Li2Mg[B6O7(OH)6]2·2H2O in P-1, #2 by r²SCAN+rVV10 → elastic constant C44 20.5 GPa, elastic constant C55 29.0 GPa, elastic constant C66 27.6 GPa, elastic constant C14 0.3 GPa, elastic constant C15 16.8 GPa, elastic constant C16 -10.9 GPa
CaB2S4 in R-3 by DFT (r2SCAN) → elastic constant C15 1.1 GPa
DyRh3B in Pm-3m, #221 by DFT (r2SCAN) → elastic constant C11 368 GPa, elastic constant C12 111 GPa, elastic constant C44 76.5 GPa
Sr2P4O12·6H2O in P-1 by DFT (r2SCAN) → elastic constant C45 1.3 GPa, elastic constant C46 2.1 GPa, elastic constant C56 -3.0 GPa
K2MnP2O7 in P2_1/c, #14 by r²SCAN+U → elastic constant C11 129 GPa, elastic constant C12 49.7 GPa, elastic constant C13 32.1 GPa, elastic constant C22 112 GPa, elastic constant C23 22.3 GPa, elastic constant C33 110 GPa
Ruddlesden-Popper strontium orthotitanate in I4/mmm, #139 by DFT (r2SCAN) → elastic constant C11 265 GPa, elastic constant C12 69.2 GPa, elastic constant C13 83.6 GPa, elastic constant C33 249 GPa, elastic constant C44 72.9 GPa, elastic constant C66 88.4 GPa
Ba3SbAs in P2_1/c, #14 by r²SCAN+rVV10 → elastic constant C44 19.5 GPa, elastic constant C55 8.8 GPa, elastic constant C66 14.9 GPa, elastic constant C15 -2.1 GPa, elastic constant C25 -0.7 GPa, elastic constant C35 -7.0 GPa
C6H14AgClN2O4 in P2_1/m, #11 by r²SCAN+rVV10 → elastic constant C46 1.4 GPa
TbNiSi2 in Cmcm, #63 by DFT (r2SCAN) → elastic constant C44 94.6 GPa, elastic constant C55 73.8 GPa, elastic constant C66 85.6 GPa
CaLa2HfO6 in R3, #146 by DFT (r2SCAN) → elastic constant C15 6.5 GPa
Mn6O5F7 in P1, #1 by r²SCAN+U → elastic constant C11 107 GPa, elastic constant C12 84.6 GPa, elastic constant C13 82.4 GPa, elastic constant C22 181 GPa, elastic constant C23 95.6 GPa, elastic constant C33 230 GPa
cobalt phosphosulfide (CoPS) in Pmn2_1, #31 by DFT (r2SCAN) → elastic constant C11 298 GPa, elastic constant C12 116 GPa, elastic constant C13 45.1 GPa, elastic constant C22 298 GPa, elastic constant C23 51.9 GPa, elastic constant C33 404 GPa